{"formula": "MnO3Pb", "sg": "Fd-3m, No. 227", "case": "temperature: 300", "xc": "Boltzmann equation in PET-OMat, on a structure that the potential relaxed and DFT didn't", "avg. phonon linewidth/frequency (300 K, BTE, ML potential) [%]": 11.71}